DFT results

We ran r2SCAN meta-GGA on La2AgZn3Al4 (P-4m2) and found that its mean atoms-in-molecules (AIM) basin volume for La is 23.3 Å3, its mean atoms-in-molecules (AIM) basin volume for Ag is 26.0 Å3, its mean atoms-in-molecules (AIM) basin volume for Zn is 23.3 Å3 and its mean atoms-in-molecules (AIM) basin volume for Al is 15.0 Å3.
We ran HSE06 with spin–orbit coupling on electrons in Na3AlP2 (Ibam) and found that its highest power factor normalised by the relaxation time at 600 K with a Seebeck coefficient of magnitude no less than 100 microvolts per K is 26 ×10¹⁰ W/(m K² s).
When MgNi2PdN (P4/mmm) is calculated with r2SCAN meta-GGA, the optical dielectric constant (real part, 633 nm) is -1.5 and the imaginary part of the dielectric function at 633 nm is 15.
When Ca2MgPoO6 (P21/c) is calculated with r²SCAN shifted to the HSE06 gap, the static refractive index n(0) is 1.99, the ε∞ is 3.95, the refractive index at 589 nm is 2.06, the optical birefringence (λ → ∞) is 0.014, the optical anisotropy Δn (589 nm) is 0.013 and the Vd is 17.
We ran r²SCAN with spin–orbit coupling on RaReH9 (P63/mmc) and found that its Eg (r2SCAN+SOC) is 4.36 eV.
We ran r²SCAN+rVV10 on Cs2LaPrSe4 (P2/m) and found that its me* along b is 0.52 m0, its effective electron mass at 8° to the a direction is 0.54 m0 and its effective electron mass at 8° to the ab-plane normal is 0.64 m0.
We ran r2SCAN meta-GGA on Sc3Ni2Cu3 (P-62m) and found that its rigidity modulus is 32.7 GPa, its E-modulus is 89.0 GPa, its Poisson's ratio is 0.36, its ρ is 5.94 g cm⁻³, its bulk modulus −V(∂P/∂V) is 107 GPa and its universal anisotropy index A^U is 0.99.
We ran r²SCAN-L on TiSnSSe3 (Cm) and found that its D(E) averaged from about 0.2 eV below to about 0.2 eV above EF is 0.268 states/eV per atom.
When KH3Cl4 (R-3c) is calculated with r2SCAN meta-GGA, the square root of the per-axis mean-square displacement (MSD) of K at 0 K is 0.078 Å, the square root of the per-axis mean-square displacement (MSD) of H at 0 K is 0.162 Å and the square root of the per-axis mean-square displacement (MSD) of Cl at 0 K is 0.082 Å.
We ran HSE06 hybrid DFT on Ba7In2Se6F8 (C2/m) and found that its ε∞ is 4.25, its n is 2.06, its refractive index anisotropy (Δn) is 0.126, its optical reflectivity at photon energies below Eg is 0.120 and its electronic polarizability αe is 69.3 Å³ per formula unit.
We ran r2SCAN meta-GGA on CdHg5Se2Te4 (Cm) and found that its lowest Γ-point phonon frequency excluding acoustic modes (imaginary reported as negative) is 18.05 1/cm.
We ran HSE06 with spin–orbit coupling on holes in Ga2Se3 (I41md) and found that its peak relaxation-time-normalized power factor at 300 K is 7.0 ×10¹⁰ W/(m K² s), its peak relaxation-time-normalized power factor at 600 K is 22 ×10¹⁰ W/(m K² s) and its peak relaxation-time-normalized power factor at 900 K is 35 ×10¹⁰ W/(m K² s).
When Ti2Ni2Ir2ZnAl (001) (P-4m2) (outermost layer a half-occupied layer of TiZn, subsurface NiIr) is calculated with r2SCAN meta-GGA, the specific surface energy is 2.50 J m⁻².
When Mn2PdO6 (P-31m) (at 300 kelvin) is calculated with r²SCAN+U+rVV10, the κL is 99 W/mK, the lattice contribution to thermal conductivity in the isotopically pure limit is 100 W/mK, the lattice thermal conductivity at a crystallite size of 100 nm is 41 W/mK, the lattice thermal diffusivity is 37 mm²/s, the CV/V is 2.68 MJ/(m³ K) and the Cv-weighted anharmonic phonon linewidth as % of frequency is 0.28.
We ran HSEsol on RbCaF3 (Pm-3m) and found that its aggregate shear modulus is 29.6 GPa, its polycrystalline Young's modulus E is 75.4 GPa, its Poisson coefficient ν in the isotropic approximation is 0.272, its c11 is 121 GPa, its c12 is 22.1 GPa and its c13 is 22.1 GPa. Experimentally, RbCaF3 (Pm-3m) has a shear modulus of 27.28 GPa (cubic perovskite, 298 K, Hill average of measured single-crystal elastic constants, ultrasonic pulse) and a Poisson's ratio of 0.27 (perovskite, 298 K, Hill average of measured single-crystal constants, ultrasonic pulse).
When Ta2MoSe4Te2 (P3m1) is calculated with OFR2 (remark: doubtful: it includes the strain energy of another functional's geometry), the E_form is -0.68 eV atom⁻¹.
We ran r²SCAN+rVV10 on C12H8MnN4S2 (C2/c) and found that its second-order elastic constant C46 is -5.1 GPa.
When A15 W3Si (Pm-3n) is calculated with r2SCAN meta-GGA, the Fermi-level density of states g(EF) in the presence of SOC is 0.39 per eV per atom and the atomization energy per atom with SOC is 6.89 eV atom⁻¹.
We ran r²SCAN+rVV10 on C6H9BrN2O6P2 (P-1) and found that its rigidity modulus is 9.5 GPa, its E-modulus is 24.6 GPa, its Poisson's ratio is 0.29, its ρ is 2.07 g cm⁻³, its bulk modulus −V(∂P/∂V) is 18.0 GPa and its universal anisotropy index A^U is 5.5.
We ran r2SCAN meta-GGA on BeSiAsP (Cc) and found that its occupied P 3p band center relative to the valence band maximum is -3.47 eV.
When TlCoUSe3 (Cmcm) is calculated with r²SCAN+rVV10, the electron effective mass for density of states calculations is 3.3 m0, the effective density of states in the conduction band at 300 K is 1.5e+20 cm^-3, the ΔE to next CB (same spin) is 0.00 eV, the hole effective mass is 4.5 m0, the mh* (DOS) is 3.4 m0 and the 300 K effective density of valence-band states NV is 1.6e+20 cm^-3.
We ran r2SCAN meta-GGA on Sc3Pd4Sn (P4/mmm) and found that its electronic density of states at the Fermi level N(EF) is 0.56 per eV per atom.
When Ca6Pd2Bi (Immm) is calculated with r2SCAN meta-GGA, the computed SOC-corrected band gap is 0.00 eV.
When La2YTa3O12 (C2/c) is calculated with r²SCAN, of the electrons alone, at long wavelengths, the n is 2.075.